Simulation summary

Sr2LaNbO6 [#12] / SevenNet-0 (machine-learned potential) / softest optical mode frequency at q = 0 (negative if unstable): 42.62 1/cm